{"compound": "Be2PN3", "space_group": "C2221", "method": "r2SCAN", "unit cell volume [Å³]": 186.0, "number of formula units Z": 4}
{"compound": "silicon phosphide (SiP)", "space_group": "R3m, No. 160", "method": "r2SCAN+rVV10", "unit-cell volume (hexagonal axes, Z = 6) [Å³]": 246.7, "volume per atom [Å³]": 20.56}
{"compound": "TiSnS4", "space_group": "I-4m2, No. 119", "method": "CHGNet 0.3.0 (machine-learned potential)", "remark": "doubtful: it relaxed to a cell whose proportions differ from the given one's by over 8%", "unit-cell volume [Å³]": 275.2, "number of formula units Z": 2}
{"compound": "Ge2SSe", "space_group": "Pmc21", "method": "LDA", "remark": "doubtful: it relaxed to a cell whose proportions differ from the given one's by over 8%", "unit cell volume [Å³]": 161.3, "number of formula units Z": 2}
{"compound": "CoCu2Al7", "space_group": "P4/mnc, No. 128", "method": "r2SCAN", "unit cell volume (Z = 4) [Å³]": 571.2, "volume per atom [Å³]": 14.28}
{"compound": "CdHgZnTe3", "space_group": "P3m1, No. 156", "method": "Stillinger-Weber (force field)", "conventional cell volume (6 atoms) [Å³]": 191.1}
{"compound": "rock-salt PbSe", "space_group": "Fm-3m", "method": "PET-OMat-S (machine-learned potential)", "cell volume [Å³]": 240.3, "number of formula units Z": 4}
{"compound": "Ti5ReO12", "space_group": "P2/c, No. 13", "method": "r2SCAN+U", "volume of the unit cell (Z = 2) [Å³]": 419.8}
{"compound": "Pt3Cu5", "space_group": "R-3m, No. 166", "method": "HSE06", "conventional cell volume (hexagonal axes) [Å³]": 321.2, "number of formula units Z": 3, "volume per atom [Å³]": 13.38}
{"compound": "Ga2Ge4O11", "space_group": "P-1, No. 2", "method": "rev-vdW-DF2", "conventional cell volume (17 atoms) [Å³]": 247.1}
{"compound": "Na2SiS3", "space_group": "Cc, No. 9", "method": "r2SCAN+rVV10", "unit cell volume (Z = 4) [Å³]": 558.0}
{"compound": "Tl2Pu3TeO12", "space_group": "P-1, No. 2", "method": "r2SCAN+U", "volume of the unit cell [Å³]": 344.3, "number of formula units Z": 1}
{"compound": "Cs3KPd2Cl8", "space_group": "Fmmm, No. 69", "method": "PBEsol", "unit cell volume [Å³]": 1914, "number of formula units Z": 4}
{"compound": "Mg2Hg3SSe4", "space_group": "Cm, No. 8", "method": "PET-MAD-S 1.6 (machine-learned potential)", "unit cell volume [Å³]": 552.1, "number of atoms in the cell": 20}
{"compound": "YScAl2O6", "space_group": "Pmc21, No. 26", "method": "PBE", "volume of the conventional unit cell [Å³]": 200.2, "number of formula units Z": 2}
{"compound": "lithium scandate (LiScO2)", "space_group": "I41/amd, No. 141", "method": "r2SCAN", "unit cell volume (Z = 4) [Å³]": 162.1, "volume per atom [Å³]": 10.13}
{"compound": "Ca2CdN2", "space_group": "I4/mmm, No. 139", "method": "r2SCAN", "cell volume [Å³]": 171.3, "number of formula units Z": 2}
{"compound": "Fe3PtPdNi", "space_group": "Pmm2, No. 25", "method": "PBEsol", "conventional cell volume (6 atoms) [Å³]": 75.33}
{"compound": "Zr3IrCoNiAl3", "space_group": "P-62c", "method": "SevenNet-0 (machine-learned potential)", "unit cell volume [Å³]": 298.6, "number of formula units Z": 2}
{"compound": "MgYPt2", "space_group": "Fm-3m", "method": "TM", "unit cell volume [Å³]": 294.5, "number of atoms in the cell": 16}
{"compound": "BaGa2SiS6", "space_group": "P1, No. 1", "method": "r2SCAN", "unit cell volume (Z = 1) [Å³]": 232.5, "volume per atom [Å³]": 23.25}
{"compound": "ZrTa4C5", "space_group": "Immm, No. 71", "method": "PBE", "unit cell volume [Å³]": 230.8, "number of atoms in the cell": 20}
{"compound": "CdHgSe2", "space_group": "P-4m2", "method": "PET-MAD-S 1.6 (machine-learned potential)", "volume of the unit cell [Å³]": 117.3, "number of formula units Z": 1, "volume per atom [Å³]": 29.33}
{"compound": "Y2PdGe", "space_group": "P21/m", "method": "r2SCAN", "volume of the conventional unit cell (8 atoms) [Å³]": 184.1}